Computed values

r2SCAN predicts that GeMo$_2$N$_4$ [#7] has a density of 6.97 g/cm³, an energy above competing phases of 100 meV/atom, a cohesive energy of 5.23 eV/atom and a states at Fermi level of 0.23 per eV per atom.
r2SCAN predicts that HfNb$_3$C$_4$ [#166] has a density of 9.09 g/cm³, an energy above competing phases of 3 meV/atom, a cohesive energy of 7.77 eV/atom and a states at Fermi level of 0.32 per eV per atom.
r2SCAN+D3(BJ) gives PCl$_2$ [#2] a density of 2.085 g/cm³, a mean distance to the nearest neighbour of 2.056 Å, a lattice constant a of 4.373 Å, a lattice constant b of 6.285 Å, a lattice constant c of 6.465 Å and a mean distance from the Cl site to its first shell of neighbours of 2.057 Å.
r2SCAN predicts that RbBaYWO$_6$ [#129] has a density of 6.68 g/cm³, an energy above competing phases of -8 meV/atom and a cohesive energy of 6.19 eV/atom.
r2SCAN+rVV10 gives ZnBe$_3$Te$_4$ [#121] a density of 5.27 g/cm³, an energy above competing phases of 10 meV/atom and a cohesive energy of 3.39 eV/atom.
PBEsol gives YAu [#194] a density of 9.442 g/cm³, a mean distance to the nearest neighbour of 2.930 Å, a lattice constant a of 4.093 Å, a lattice constant c of 6.931 Å and a mean distance from the Au site to its 8 nearest neighbours of 3.064 Å.
r2SCAN predicts that UMoC$_2$ [#62] has a density of 11.72 g/cm³, an energy above competing phases of -113 meV/atom, a cohesive energy of 6.96 eV/atom and a states at Fermi level of 0.61 per eV per atom.
r2SCAN+rVV10 gives Bi$_2$Ge$_2$Se$_5$ [#164] a density of 6.83 g/cm³, an energy above competing phases of 41 meV/atom and a cohesive energy of 3.28 eV/atom.
r2SCAN predicts that Zr2W3B3 [C2/m] has a density of 12.04 g/cm³, an energy above competing phases of 101 meV/atom, a cohesive energy of 7.25 eV/atom and a states at Fermi level of 0.26 per eV per atom.
HSE06 gives NaLuTe$_2$ [#166] a density of 6.099 g/cm³, a mean distance to the nearest neighbour of 3.092 Å, a lattice constant a of 4.352 Å, a lattice constant c of 22.57 Å and a mean distance from the Na site to its 6 nearest neighbours of 3.239 Å.
r2SCAN gives CdSi20As2 [P-3m1] a density of 2.78 g/cm³, an energy above competing phases of 52 meV/atom and a cohesive energy of 4.34 eV/atom.
r2SCAN predicts that CuZn2O3 [Cc] has a density of 5.87 g/cm³, an energy above competing phases of 130 meV/atom, a cohesive energy of 3.78 eV/atom and a states at Fermi level of 0.03 per eV per atom.
r2SCAN+rVV10 predicts that Ag2TiO3 [C2/c] has a density of 6.67 g/cm³, an energy above competing phases of 11 meV/atom and a cohesive energy of 5.06 eV/atom.
r2SCAN+U+rVV10 predicts that NH$_4$MnPO$_4$·H$_2$O [#62] has a density of 2.55 g/cm³. Experimentally, NH4MnPO4(H2O) (orthorhombic, Pmn21) has a density of 2.49 g/cm³.
r2SCAN predicts that Sc$_6$GeSe$_5$ [#12] has a density of 4.96 g/cm³, an energy above competing phases of 0 meV/atom, a cohesive energy of 5.11 eV/atom and a states at Fermi level of 0.51 per eV per atom.
r2SCAN predicts that Y7Sc24MoO48 [R-3] has a density of 4.25 g/cm³, an energy above competing phases of 41 meV/atom and a cohesive energy of 7.11 eV/atom.
r2SCAN gives Ir$_2$Ga [#6] a density of 17.86 g/cm³, an energy above competing phases of 38 meV/atom, a cohesive energy of 5.95 eV/atom and a states at Fermi level of 0.45 per eV per atom.
r2SCAN gives Hf$_5$Zr$_2$N$_2$ [#12] a density of 11.20 g/cm³, an energy above competing phases of 99 meV/atom, a cohesive energy of 6.70 eV/atom and a states at Fermi level of 0.86 per eV per atom.
r2SCAN gives Li$_8$Ag$_{24}$Po$_5$ [#147] a density of 7.80 g/cm³, a cohesive energy of 2.79 eV/atom and a states at Fermi level of 0.16 per eV per atom.
r2SCAN+U predicts that Mg$_8$V$_5$O$_{16}$ [#2] has a density of 3.95 g/cm³ and an energy above competing phases of 67 meV/atom.
r2SCAN gives Zr$_8$Re [#148] a density of 7.62 g/cm³, an energy above competing phases of 16 meV/atom, a cohesive energy of 5.93 eV/atom and a states at Fermi level of 1.20 per eV per atom.
r2SCAN gives KCO [#139] (remark: elastically unstable) a density of 2.30 g/cm³.
PBEsol predicts that Co$_3$Ir$_4$ [#139] has a density of 17.85 g/cm³, a mean distance to the nearest neighbour of 2.537 Å, a lattice constant a of 2.659 Å, a lattice constant c of 24.88 Å and a mean distance from the Co site to its 12 nearest neighbours of 2.573 Å.
r2SCAN gives LaAuO$_3$ [#57] a density of 8.44 g/cm³, an energy above competing phases of -58 meV/atom and a cohesive energy of 5.24 eV/atom.